First-principles data

## Li4TiS4 (I-42m)
r²SCAN results
volume of the unit cell: 371.8 Å³
number of formula units Z: 2

## SrB$_3$O$_4$(OH)$_3$ (P2$_1$/c)
r²SCAN results
unit cell volume: 523.0 Å³
number of formula units Z: 4

## PdAgF$_4$ (C2/m)
GGA-PBEsol results
cell volume V: 173.3 Å³
number of atoms in the cell: 12

## β-Ga2O3 (C2/m)
GGA-PBEsol results
cell volume: 211.6 Å³
number of formula units Z: 4

## TiCl$_4$ (P2$_1$/c)
HSEsol results
unit cell volume: 689.6 Å³
number of atoms in the cell: 20
volume per atom: 34.48 Å³

## NaScPBr (R3m)
r²SCAN results
unit cell volume (hexagonal axes): 280.1 Å³
number of atoms in the cell: 12

## HgMg$_3$STe$_3$ (Amm2)
r²SCAN results
unit-cell volume: 502.3 Å³
number of formula units Z: 2
volume per atom: 31.39 Å³

## SO3 (P21/c)
optB88-vdW results
cell volume (16 atoms): 198.2 Å³
volume per atom: 12.39 Å³